First-principles data

Li₄DyY₃S₈ (No. 166) by r²SCAN → volume of the conventional unit cell (hexagonal axes, Z = 3) 979.7 Å³
CuSe₆Br₂ (No. 2) by r2SCAN+rVV10 → volume of the conventional unit cell (9 atoms) 232.5 Å³
Be₄FePb (No. 216) by PET-OMat-S (machine-learned potential) → volume of the conventional unit cell 257.7 Å³, number of atoms in the cell 24, volume per atom 10.74 Å³
ZnTiO₃ (No. 12) by rigid-ion Morse (force field) → volume of the conventional unit cell 228.5 Å³, number of atoms in the cell 20
Li₅Si (No. 191) by r²SCAN → volume of the conventional unit cell (6 atoms) 93.90 Å³, volume per atom 15.65 Å³
MgAuAl (No. 216) by optB88-vdW → volume of the conventional unit cell 241.2 Å³, number of atoms in the cell 12
MoO3 (Pm-3m) by r2SCAN+U → volume of the conventional unit cell 54.40 Å³, number of formula units Z 1
rock-salt AgCl (No. 225) by r²SCAN → volume of the conventional unit cell 170.5 Å³, number of atoms in the cell 8
InSc₂N₃ (No. 164) by GGA-PBE → volume of the conventional unit cell (Z = 1) 72.36 Å³
Ti4GaSn (P-6m2) by r²SCAN → volume of the conventional unit cell 102.7 Å³, number of atoms in the cell 6
La₃Mg₄Sb₅O₂₁ (No. 1) by r²SCAN → volume of the conventional unit cell (Z = 2) 835.6 Å³, volume per atom 12.66 Å³
Hf₂TaNbC₄ (No. 10) by optB86b-vdW → volume of the conventional unit cell 94.12 Å³, number of formula units Z 1